Calculated properties

- Ba11P10 in I4/mmm, no. 139: r2SCAN+rVV10 volume of the unit cell (Z = 4) 2587 Å³